DFT results

Task: estimate the r2SCAN+rVV10 result for La₂SnBi₅ in Cmmm.
Answer: field gradient Vzz (La) 0.93 ×10²¹ V/m², field gradient's asymmetry (La) 0.33, quadrupole coupling size (La) 4.65 MHz, highest NQR line (La) 0.986 MHz, field gradient Vzz (Sn) 18.7 ×10²¹ V/m² and field gradient's asymmetry (Sn) 0.01

Task: estimate the r2SCAN+U result for RaNi4O8 in R-3m.
Answer: field gradient Vzz (Ra) -86.4 ×10²¹ V/m² and field gradient's asymmetry (Ra) 0.00